strontium hafnium oxide Sr2Hf3O8 (C2/m)
functional: r2SCAN
Frohlich coupling (hole): 5.5
Frohlich coupling (electron): 3.5

GaSb-I
functional: r2SCAN
Frohlich coupling (hole): 0.049
Frohlich coupling (electron): 0.016